First-principles data

RbPt2Ge2 (Fmmm) / GGA-PBE / net magnetic moment μ 0.00 μB per atom
CoAl(BO3)2 (R-3) / r²SCAN+U / net magnetic moment μ 0.00 μB per atom
Eu2ZnN2 (I4/mmm) / r²SCAN / net magnetic moment μ 2.79 μB per atom
AgZn2InS4 (I-4) / r²SCAN+rVV10 / net magnetic moment μ 0.00 μB per atom